Simulation summary

Compound, Symmetry, Theory, Remark, Result
Zr4CrCN4, #107, r²SCAN, another spin order may be lower, M_tot 3.12 μB per formula unit
Fe2Rh3B2C2, #194, GGA-PBE, -, total spin moment per formula unit 0.00 μB
InFeIr2, #225, vdW-DF-C09, another spin order may be lower, total magnetic moment 4.26 μB/formula unit
CsI3, #63, GGA-PBE, -, net magnetic moment 0.00 μB per formula unit
UAuCu4, #216, OFR2, -, M_tot 0.27 μB per formula unit
Y2CuTe, #63, HSE, -, magnetic moment 0.00 μB per formula unit
RuO2, #136, r²SCAN, -, magnetic moment per formula unit 0.00 μB
Nb6Co16Ge7, Fm-3m, r²SCAN, -, total magnetic moment 0.00 μB/formula unit
Mg3Hf2Ta2O2N6H2, #166, GGA-PBEsol, -, net magnetic moment 0.00 μB per formula unit
antifluorite Rb2Te, #225, GGA-PBE, -, magnetic moment 0.00 μB per formula unit
Ca2RuO5, #14, r²SCAN, -, total magnetic moment per formula unit 2.0 μB
infinite-layer CaFeO2, #123, GGA-PBEsol, doubtful; other calculations of this phase find no net moment, magnetic moment 2.93 μB/formula unit
Fe8Pt, #139, GGA-PBEsol, -, net magnetic moment per f.u. 20.02 Bohr magnetons
Mg2TaWN5, #8, r²SCAN, -, magnetic moment 0.00 μB/formula unit
KMn5O10, #87, r²SCAN+U, the magnetic order is undecided, net magnetic moment per f.u. 4.0 Bohr magnetons
PtSi29N40, #1, r²SCAN, -, total magnetic moment 0.00 μB/formula unit
BaCaPb, #62, rev-vdW-DF2, -, total magnetic moment per formula unit 0.00 μB
Ti2TaVS8, #35, GGA-PBEsol, another spin order may be lower, magnetic moment per formula unit 1.13 μB
Zr4Mo3Re3Tc2, #6, r²SCAN, -, magnetic moment 0.00 μB per formula unit
Rh3NiAl2, P4/mmm, GGA-PBEsol, another spin order may be lower, total spin moment 1.62 μB/formula unit
NaInTe2O8, #13, r²SCAN, -, magnetic moment 0.00 μB per formula unit
Ti2FeCo, #123, vdW-DF2, -, magnetic moment per formula unit 0.80 μB
MnCo3, #194, DFT-LDA, doubtful, total magnetic moment 0.15 μB per formula unit
Hg3V2O6, #2, HSEsol, -, total spin moment 0.00 μB per formula unit